Computed values

MS-B86bl run on CuAl2 (I4/mmm) finished: unit-cell volume (6 atoms) = 86.80 Å³